DFT results

Crystal; Space group; Method; Field gradient Vzz (Zr) [×10²¹ V/m²]; Field gradient's asymmetry (Zr); Quadrupole coupling size (Zr) [MHz]; Highest NQR line (Zr) [MHz]; Field gradient Vzz (Ta) [×10²¹ V/m²]; Field gradient's asymmetry (Ta)
Zr₂TaAl; P4/mmm; r2SCAN; 2.98; 0.00; 12.7; 3.81; 15.6; 0.00